{"compound": "NiCo3Fe4", "space_group": "Pmmm", "method": "SCAN", "density of states within about 0.2 eV of the Fermi energy [states/eV per atom]": 0.752, "DOS spin polarization near EF [%]": -64.92, "maximum atom-resolved spin moment [Bohr magnetons]": 3.020}
{"compound": "CMo2", "space_group": "P-3m1", "system": "+1.5% (10-10) biaxial strain", "method": "WC", "density of states within about 0.2 eV of the Fermi energy [states/eV per atom]": 0.501, "⟨vF⟩ [10⁵ m/s]": 6.105, "elastic strain energy [meV/atom]": 9.671, "mean biaxial stress (tension positive) [GPa]": 8.101}
{"compound": "AgCuCaBa", "space_group": "Amm2", "system": "lattice parameters set to BaCaAuAg values", "method": "r²SCAN", "density of states within about 0.2 eV of the Fermi energy [states/eV per atom]": 0.623, "⟨vF⟩ [10⁵ m/s]": 4.530, "intraband plasma frequency ωp (isotropic average) [eV]": 3.770, "orientation-averaged ρλ product [10⁻¹⁶ Ω m²]": 18.71}
{"compound": "Ni3Sc2Y", "space_group": "P4/mmm", "system": "lattice parameters set to YSc2Pd3 values", "method": "GGA-PBEsol", "density of states within about 0.2 eV of the Fermi energy [states/eV per atom]": 0.750, "intraband plasma frequency ωp (isotropic average) [eV]": 5.150, "free-carrier plasma energy in the ab plane [eV]": 5.264, "c-axis Drude plasma frequency [eV]": 4.916, "orientation-averaged ρλ product [10⁻¹⁶ Ω m²]": 9.345, "ab-plane ρ × λ [10⁻¹⁶ Ω m²]": 9.261}
{"compound": "dinickel boride", "space_group": "I4/mcm", "system": "+2% (001) biaxial strain", "method": "optB88-vdW", "density of states within about 0.2 eV of the Fermi energy [states/eV per atom]": 0.670}
{"compound": "Fe2MnGd2", "space_group": "Immm", "system": "under 5 GPa pressure", "method": "PBEsol+SOC", "density of states within about 0.2 eV of the Fermi energy [states/eV per atom]": 1.068, "maximum atom-resolved spin moment [Bohr magnetons]": 6.848, "largest magnitude of the atomic orbital moment μL [Bohr magnetons]": 0.020}
{"compound": "InNi5", "space_group": "Cmmm", "method": "r²SCAN", "density of states within about 0.2 eV of the Fermi energy [states/eV per atom]": 0.950, "DOS spin polarization near EF [%]": -62.90, "maximum atom-resolved spin moment [Bohr magnetons]": 0.611}
{"compound": "B33 TiNi", "system": "-1% (001) biaxial strain", "method": "TM", "density of states within about 0.2 eV of the Fermi energy [states/eV per atom]": 0.663, "⟨vF⟩ [10⁵ m/s]": 2.130}
{"compound": "Ru3ZnAl4", "space_group": "Pmmm", "method": "TM", "density of states within about 0.2 eV of the Fermi energy [states/eV per atom]": 0.327}
{"compound": "CuNb2CS2", "space_group": "P3m1", "system": "-1.5% (11-20) biaxial strain", "method": "r2SCAN+SOC", "density of states within about 0.2 eV of the Fermi energy [states/eV per atom]": 0.240, "elastic strain energy [meV/atom]": 6.814, "mean biaxial stress (tension positive) [GPa]": -5.012}
{"compound": "BaCaIrAgN", "space_group": "Imma", "method": "BEEF-vdW", "density of states within about 0.2 eV of the Fermi energy [states/eV per atom]": 0.443}
{"compound": "AgPdAl2", "space_group": "Fm-3m", "method": "r2SCAN-L", "density of states within about 0.2 eV of the Fermi energy [states/eV per atom]": 0.206}